Simulation summary

PBEsol+DMFT run on YNi2Al2 (I4/mmm, no. 139) finished: electronic specific heat coefficient = 8.835 mJ/(mol K²)
PBEsol+DMFT run on Ir4Co, (0001)-cut slab, t_film ≈ 11 Å, surface ∥ parent {111}_cubic, outermost Ir → Ru finished: electronic specific heat coefficient = 26.430 mJ/(mol K²)
PBEsol+DMFT run on RhPt2Ga2 (Cmmm, no. 65) finished: electronic specific heat coefficient = 2.650 mJ/(mol K²)
PBEsol+DMFT run on NbAuAl2 (P4/mmm), -1% biaxial strain in the (100) plane finished: electronic specific heat coefficient = 3.648 mJ/(mol K²)
PBEsol+DMFT run on ZrVAg (P4/nmm) finished: electronic specific heat coefficient = 6.828 mJ/(mol K²)
PBEsol+DMFT run on Ta2MoN3 (R32, no. 155), uniaxial [0001] strain of +1% finished: electronic specific heat coefficient = 6.408 mJ/(mol K²)
PBEsol+DMFT run on Sc2FeAl4Ga2 (I4/mmm, no. 139) finished: electronic specific heat coefficient = 13.284 mJ/(mol K²)
PBEsol+DMFT run on SrFe2P2 (I4/mmm, no. 139), (101)-oriented surface, 7.1 Å thick layer finished: electronic specific heat coefficient = 50.85 mJ/(mol K²)
PBEsol+DMFT run on Au5Pd (R32, no. 155) finished: electronic specific heat coefficient = 4.212 mJ/(mol K²)
PBEsol+DMFT run on Au2NiSn (P4/mmm) finished: electronic specific heat coefficient = 8.704 mJ/(mol K²)
PBEsol+DMFT run on TaNbSi3C5 (P3m1), -2% uniaxial strain along [1-100] finished: electronic specific heat coefficient = 10.39 mJ/(mol K²)
PBEsol+DMFT run on K4PdAs2 (R-3m, no. 166) finished: electronic specific heat coefficient = 10.759 mJ/(mol K²)